When GaPdO2 (R-3m, no. 166) is calculated with LDA, the unit cell volume (hexagonal axes, Z = 3) is 130.9 Å³ and the volume per atom is 10.91 Å³.